Q: What does r²SCAN+rVV10 give for cubic As2 Fr2 Zr1 [No. 224]?
A: The unit cell volume is 1464 Å³, the number of formula units Z is 8 and the volume per atom is 36.60 Å³.

Task: estimate the r²SCAN+rVV10 result for rhombohedral Au1 O2 Sr1 [No. 166].
Answer: cell volume V (hexagonal axes) 235.9 Å³ and number of atoms in the cell 12

Q: What does r²SCAN+U give for SrMn2(PO4)2 [P-1]?
A: The unit cell volume is 687.4 Å³ and the number of formula units Z is 4.

Q: What does r²SCAN+rVV10 give for monoclinic C2H8Cl3CuN [No. 15]?
A: The cell volume (Z = 8) is 1385 Å³.

Task: estimate the PBEsol result for ZrNb2 [Fd-3m].
Answer: volume of the conventional unit cell 468.1 Å³ and number of formula units Z 8

Q: What does r2SCAN give for CsLi2ScO3 [Ama2]?
A: The cell volume is 418.9 Å³ and the number of atoms in the cell is 28.

Task: estimate the r²SCAN+U+rVV10 result for tetragonal Br2 Cr1 F1 K1 [No. 123].
Answer: conventional cell volume (5 atoms) 116.2 Å³

Q: What does PET-MAD-S 1.6 (machine-learned potential) give for orthorhombic C1 N2 Nb1 Zr2 [No. 71]?
A: The volume of the conventional unit cell is 143.7 Å³ and the number of atoms in the cell is 12.